r2SCAN+rVV10 gives HfTeI in P-1, No. 2 a formation energy from the elements of -0.89 eV/atom. HSE gives Mg₂TlKF₆ in Fm-3m, No. 225 a formation energy from the elements of -3.16 eV/atom. HSE gives BiOF (bismuth oxyfluoride) in I4/m, No. 87 a formation energy from the elements of -1.64 eV/atom. GGA-PBE predicts that perovskite KZnF3 in Pm-3m has a formation energy from the elements of -2.59 eV/atom. r²SCAN predicts that cadmium silicon phosphide chalcopyrite has a formation energy from the elements of -0.29 eV/atom. In experiments on it, the formation enthalpy is -108.8 kJ/mol. r²SCAN gives ZnLiBN₂ in I-4m2, No. 119 a formation energy from the elements of -0.72 eV/atom. r²SCAN predicts that VRh3Ge2 in Pmc21 has a formation energy from the elements of -0.49 eV/atom. GGA-PBE predicts that NbTa₃C₄ in Cmmm, No. 65 has a formation energy from the elements of -0.64 eV/atom. r²SCAN predicts that BePdAs in P4/nmm, No. 129 has a formation energy from the elements of -0.17 eV/atom. r2SCAN+rVV10 predicts that Pb₆BaK in P-6m2, No. 187 (no spin) has a formation energy from the elements of -0.34 eV/atom. r2SCAN+rVV10 predicts that Be₂HCl₃ in Cmcm, No. 63 has a formation energy from the elements of -1.26 eV/atom. r²SCAN gives BiNaSI₂ in Cmcm, No. 63 a formation energy from the elements of -0.81 eV/atom. r²SCAN predicts that PdAsP in P2₁3, No. 198 has a formation energy from the elements of -0.37 eV/atom. r²SCAN gives Ga₂Lu in P6/mmm, No. 191 a formation energy from the elements of -0.64 eV/atom. r²SCAN gives VWC2 in R3m a formation energy from the elements of -0.34 eV/atom. r²SCAN predicts that AlPdCa in Cmcm, No. 63 has a formation energy from the elements of -0.73 eV/atom.